Calculated properties

Hf4 Mo1 S1 (C2/m) | r²SCAN | D(EF) with spin-orbit interaction 0.53 per eV per atom